Within DFT-r2SCAN, Ba6 In1 Zn1 in I4/mmm is found to have an absolute value of the nuclear quadrupole coupling constant of indium of 34.0 MHz and a highest pure quadrupole resonance frequency of indium of 5.67 MHz.
RbKGa3 in I4/mmm was studied in DFT-r2SCAN, where its absolute value of the nuclear quadrupole coupling constant of potassium equals 0.182 MHz and its highest pure quadrupole resonance frequency of potassium equals 0.091 MHz.
Within DFT-r2SCAN, LaV2Fe9 in R-3m is found to have an absolute value of the nuclear quadrupole coupling constant of vanadium of 0.331 MHz and a highest pure quadrupole resonance frequency of vanadium of 0.071 MHz.
Sc2ZrRh4Zn in R-3m was studied in DFT-r2SCAN, where its absolute value of the nuclear quadrupole coupling constant of zirconium equals 4.07 MHz, its highest pure quadrupole resonance frequency of zirconium equals 1.22 MHz, its zinc electric field gradient (V$_{zz}$) equals -0.08 ×10²¹ V/m², its EFG asymmetry parameter η at the Zn site equals 0.00, its absolute value of the nuclear quadrupole coupling constant of zinc equals 0.227 MHz and its highest pure quadrupole resonance frequency of zinc equals 0.068 MHz.